DFT results

With r²SCAN, we obtain for Ca₄Ta₂O₉ (No. 165) a principal component of the electric field gradient at the tantalum site of 11.0 ×10²¹ V/m², a η of the EFG at Ta of 0.00, an absolute value of eQV_zz/h at the tantalum nucleus of 846 MHz and a highest Ta NQR frequency of 181 MHz. Calculations on a disordered solid solution of Pt₀.₇₆₂Ti₀.₂₃₈Se₂ (No. 164) with r2SCAN+rVV10 yield a ΔEf of -0.6 eV per atom. Calculations on BaSrCoF₆ (No. 163) with r2SCAN+U yield a net magnetic moment μ of 0.3 μB/atom. Calculations on Ba₂Au₃InSn₄ (No. 115) with r²SCAN yield a width of the energy range where the principal components of Re ε differ in sign of 0.00 eV and an average interband ε₂ between 800 and 2500 nm of 23. Calculations on CsZnPuCl₆ (No. 149) with r2SCAN+rVV10 yield a ΔEf of -2.1 eV per atom. With r²SCAN, we obtain for MnPt₆Cu (No. 225) a reflectance dip wavelength of 600 nm and a reflectivity at the dip of 64 %. With r²SCAN, we obtain for Ca₃Pd₂Al₃ (No. 62) a ΔEf of -0.6 eV per atom. With r²SCAN, we obtain for NbRu₄Ga₃ (No. 47) a dNN(Ru–Ga) of 2.61 angstrom and a dNN(Nb–Ru) of 2.63 angstrom. Calculations on Nb₄AgSnC₂ (No. 187) with r²SCAN yield a compression modulus of 167 GPa. Calculations on Pmc21 InGaN2(110) [wurtzite (10-10)] on P42/mmc PtS(101) with r2SCAN+rVV10 yield a work of separation of 1.57 J m-2, a shortest interatomic distance across the interface of 1.71 angstrom and a dipole-induced potential shift at the interface of -0.83 eV. Calculations on Ba₅Al₅Ge (No. 187) with r²SCAN yield a color coordinate L* of 76, a CIELAB red-green coordinate a* of 4, a CIELAB b* (+ yellow, − blue) of 1 and a C*ab of 4. Calculations on a neutral Zr vacancy in ZrNCl (R-3m) (Zr-rich) with r2SCAN+rVV10 yield a total magnetic moment change ΔM of 0.0 Bohr magnetons.